| Formula | Symmetry | Theory | Remark | Result |
|---|---|---|---|---|
| Np1 Rb2 Te4 Y1 | No. 10 | r2SCAN+rVV10 shifted to the HSE06 gap | - | calculated absorption onset relative to the band gap 0.10 eV; E_onset (direct absorption, α = 10/μm) 2.41 eV; optical absorption coefficient for vertical transitions at a wavelength of 589 nm 2.6 per μm; ideal solar cell efficiency for a 0.5 μm thick absorber with direct absorption only 23.0 % |
| Sr₂Sn(Se₄)(OH)₆·6H₂O | No. 2 | r2SCAN+rVV10 shifted to the HSE06 gap | - | calculated absorption onset relative to the band gap 1.04 eV; E_onset (direct absorption, α = 10/μm) 3.36 eV; optical absorption coefficient for vertical transitions at a wavelength of 589 nm 0.64 per μm; ideal solar cell efficiency for a 0.5 μm thick absorber with direct absorption only 14.5 % |
| Cd2 Fe1 Ge1 O4 | No. 1 | r2SCAN+U shifted to the HSE06 gap | - | calculated absorption onset relative to the band gap 0.36 eV; E_onset (direct absorption, α = 10/μm) 2.21 eV; ideal solar cell efficiency for a 0.5 μm thick absorber with direct absorption only 17.5 % |
| Li2Sc2ZrSe6 | C2/m | r2SCAN shifted to the HSE06 gap | - | calculated absorption onset relative to the band gap 0.83 eV; E_onset (direct absorption, α = 10/μm) 2.56 eV; optical absorption coefficient for vertical transitions at a wavelength of 589 nm 0.00 per μm; ideal solar cell efficiency for a 0.5 μm thick absorber with direct absorption only 8.3 % |
| Cl6 Cr1 Ga1 Tl2 | No. 2 | r2SCAN+U+rVV10 shifted to the HSE06 gap | - | calculated absorption onset relative to the band gap 0.03 eV; E_onset (direct absorption, α = 10/μm) 2.06 eV; optical absorption coefficient for vertical transitions at a wavelength of 589 nm 13 per μm; ideal solar cell efficiency for a 0.5 μm thick absorber with direct absorption only 23.0 % |
| Tl2H2S | C2/m | r2SCAN+rVV10 shifted to the HSE06 gap | - | calculated absorption onset relative to the band gap 0.36 eV; E_onset (direct absorption, α = 10/μm) 3.04 eV; optical absorption coefficient for vertical transitions at a wavelength of 589 nm 5.2 per μm; ideal solar cell efficiency for a 0.5 μm thick absorber with direct absorption only 18.3 % |
| NdZnAsO | P4/nmm | r2SCAN shifted to the HSE06 gap | 4f levels left out | calculated absorption onset relative to the band gap 1.22 eV; E_onset (direct absorption, α = 10/μm) 3.24 eV; optical absorption coefficient for vertical transitions at a wavelength of 589 nm 0.050 per μm; ideal solar cell efficiency for a 0.5 μm thick absorber with direct absorption only 4.6 % |
| gallium arsenide (GaAs) | No. 136 | r2SCAN+rVV10 shifted to the HSE06 gap | - | calculated absorption onset relative to the band gap 0.21 eV; E_onset (direct absorption, α = 10/μm) 2.76 eV; optical absorption coefficient for vertical transitions at a wavelength of 589 nm 5.3 per μm; ideal solar cell efficiency for a 0.5 μm thick absorber with direct absorption only 25.8 % |
| Mo2SeS3 | P-6m2 | r2SCAN+rVV10 shifted to the HSE06 gap | - | calculated absorption onset relative to the band gap 0.69 eV; E_onset (direct absorption, α = 10/μm) 2.06 eV; optical absorption coefficient for vertical transitions at a wavelength of 589 nm 11 per μm; ideal solar cell efficiency for a 0.5 μm thick absorber with direct absorption only 14.9 % |
| Ra1 Te2 | No. 15 | r2SCAN+rVV10 shifted to the HSE06 gap | - | calculated absorption onset relative to the band gap 0.25 eV; E_onset (direct absorption, α = 10/μm) 1.43 eV; ideal solar cell efficiency for a 0.5 μm thick absorber with direct absorption only 25.8 % |
| In1 Mn1 Sc1 Se3 | No. 63 | r2SCAN+rVV10 shifted to the HSE06 gap | - | calculated absorption onset relative to the band gap 0.32 eV; E_onset (direct absorption, α = 10/μm) 2.43 eV; optical absorption coefficient for vertical transitions at a wavelength of 589 nm 4.8 per μm; ideal solar cell efficiency for a 0.5 μm thick absorber with direct absorption only 18.8 % |
| FrRb3Au4 | R-3m | r2SCAN shifted to the HSE06 gap | - | calculated absorption onset relative to the band gap 1.35 eV; E_onset (direct absorption, α = 10/μm) 2.11 eV; optical absorption coefficient for vertical transitions at a wavelength of 589 nm 9.8 per μm; ideal solar cell efficiency for a 0.5 μm thick absorber with direct absorption only 3.9 % |
| Co1 Na2 O4 Pb1 | No. 82 | r2SCAN+U shifted to the HSE06 gap | - | calculated absorption onset relative to the band gap 0.36 eV; E_onset (direct absorption, α = 10/μm) 2.39 eV; optical absorption coefficient for vertical transitions at a wavelength of 589 nm 7.1 per μm; ideal solar cell efficiency for a 0.5 μm thick absorber with direct absorption only 20.2 % |
| TlIn2PuI6 | R3 | r2SCAN+rVV10 shifted to the HSE06 gap | - | calculated absorption onset relative to the band gap 0.17 eV; E_onset (direct absorption, α = 10/μm) 4.01 eV; optical absorption coefficient for vertical transitions at a wavelength of 589 nm 0.39 per μm; ideal solar cell efficiency for a 0.5 μm thick absorber with direct absorption only 15.6 % |
| Cd3 In2 S6 | No. 146 | r2SCAN+rVV10 shifted to the HSE06 gap | - | calculated absorption onset relative to the band gap 0.06 eV; E_onset (direct absorption, α = 10/μm) 3.80 eV; optical absorption coefficient for vertical transitions at a wavelength of 589 nm 0.00 per μm; ideal solar cell efficiency for a 0.5 μm thick absorber with direct absorption only 15.3 % |
| Na2ThNpN4 | P2/m | r2SCAN shifted to the HSE06 gap | - | calculated absorption onset relative to the band gap 0.56 eV; E_onset (direct absorption, α = 10/μm) 2.92 eV; optical absorption coefficient for vertical transitions at a wavelength of 589 nm 0.0071 per μm; ideal solar cell efficiency for a 0.5 μm thick absorber with direct absorption only 10.2 % |
| Bi1 Ho3 K4 Te8 | No. 166 | r2SCAN+rVV10 shifted to the HSE06 gap | 4f levels left out | calculated absorption onset relative to the band gap 0.08 eV; E_onset (direct absorption, α = 10/μm) 2.81 eV; optical absorption coefficient for vertical transitions at a wavelength of 589 nm 0.00 per μm; ideal solar cell efficiency for a 0.5 μm thick absorber with direct absorption only 13.6 % |
| Fe1 S4 V2 | No. 1 | r2SCAN shifted to the HSE06 gap | - | calculated absorption onset relative to the band gap 0.08 eV; E_onset (direct absorption, α = 10/μm) 1.33 eV; optical absorption coefficient for vertical transitions at a wavelength of 589 nm 37 per μm; ideal solar cell efficiency for a 0.5 μm thick absorber with direct absorption only 30.2 % |
| ordered Na₀.₇₅Li₀.₂₅At | No. 65 | r2SCAN shifted to the HSE06 gap + SOC | - | calculated absorption onset relative to the band gap 0.04 eV; E_onset (direct absorption, α = 10/μm) 3.96 eV; optical absorption coefficient for vertical transitions at a wavelength of 589 nm 0.00 per μm; ideal solar cell efficiency for a 0.5 μm thick absorber with direct absorption only 10.6 % |
| Cs1 H2 Na1 Pd1 | No. 107 | r2SCAN shifted to the HSE06 gap | - | calculated absorption onset relative to the band gap 0.79 eV; E_onset (direct absorption, α = 10/μm) 1.62 eV; ideal solar cell efficiency for a 0.5 μm thick absorber with direct absorption only 11.8 % |
| B12 H12 Lu1 | No. 15 | r2SCAN shifted to the HSE06 gap | - | calculated absorption onset relative to the band gap 0.25 eV; E_onset (direct absorption, α = 10/μm) 2.62 eV; optical absorption coefficient for vertical transitions at a wavelength of 589 nm 5.7 per μm; ideal solar cell efficiency for a 0.5 μm thick absorber with direct absorption only 23.4 % |
| In1 P1 Rb2 | No. 38 | r2SCAN+rVV10 shifted to the HSE06 gap | - | calculated absorption onset relative to the band gap 0.04 eV; optical absorption coefficient for vertical transitions at a wavelength of 589 nm 14 per μm; ideal solar cell efficiency for a 0.5 μm thick absorber with direct absorption only 22.2 % |
| In4 Se7 Sn1 | No. 31 | r2SCAN+rVV10 shifted to the HSE06 gap | - | calculated absorption onset relative to the band gap 0.07 eV; E_onset (direct absorption, α = 10/μm) 2.67 eV; optical absorption coefficient for vertical transitions at a wavelength of 589 nm 0.00 per μm; ideal solar cell efficiency for a 0.5 μm thick absorber with direct absorption only 14.7 % |
| Bi3 Br2 O4 Tl1 | No. 38 | r2SCAN shifted to the HSE06 gap | - | calculated absorption onset relative to the band gap 0.64 eV; E_onset (direct absorption, α = 10/μm) 3.94 eV; optical absorption coefficient for vertical transitions at a wavelength of 589 nm 0.00 per μm; ideal solar cell efficiency for a 0.5 μm thick absorber with direct absorption only 3.6 % |